DFT results

| Crystal | Symmetry | System | Theory | Remark | Lowest stable charge [e] |
|---|---|---|---|---|---|
| InGaZnO4 | P2/m | N on O's site next to interstitial H, an ordered alloy | hybrid DFT (HSE06) | shallow levels aren't counted | 0 |
| HfZrO4 | Pc | Ga on Hf's site next to La on Hf's site, an ordered alloy | hybrid DFT (HSE06) | shallow levels aren't counted | -2 |
| bixbyite In2O3 | - | tin–vacancy complex (Sn_In–v_In) | hybrid DFT (HSE06) | shallow levels aren't counted | -2 |
| α-quartz O2Si | - | magnesium–vacancy complex (Mg_Si–v_O) | hybrid DFT (HSE06) | shallow levels aren't counted | -2 |
| h-BN | P63/mmc | C on B's site next to N on B's site | hybrid DFT (HSE06) | some electrons of C_B–N_B(-2) may be the host's own; shallow levels aren't counted | -2 |
| Si-I | - | vacancy–lithium complex (v_Si–Li_i) | hybrid DFT (HSE06) | the atom fills the vacancy; shallow levels aren't counted | -2 |
| monoclinic O2Zr | - | magnesium–yttrium complex (Mg_Zr–Y_Zr) | hybrid DFT (HSE06) | shallow levels aren't counted | -3 |